Calculated properties

Within HSEsol, AgHg2GaSCl3 [P-1] is found to have a calculated minimum direct energy gap of 1.92 eV, a bandgap calculated with spin–orbit coupling (SOC) of 2.00 eV, a calculated density of 5.80 g/cc and a ΔE vs. competing phases of 34 meV/atom.
Cu2GaBS4 [I-4] was studied in PET-OMAD-S (machine-learned potential) (remark: without LO-TO splitting), where its highest optical phonon frequency at Γ equals 610 1/cm.
Na2Li2OsO6 [P-31m] was studied in r2SCAN meta-GGA, where its volume equals 10.6 Å3/atom.
Sc2S3 [C2/m] was studied in r2SCAN meta-GGA, where its hole effective mass perpendicular to the ab plane equals 0.51 m0, its hole mass along the a-axis equals 0.93 m0 and its hole effective mass along [010] equals 1.0 m0.